- Sc<sub>12</sub>Co<sub>7</sub>B<sub>16</sub> (space group P6/mmm, hexagonal), compare: mixture: BEEF-vdW against the same mixture relaxed again BEEF-vdW energy relative to the mixture of competing phases 96 meV atom⁻¹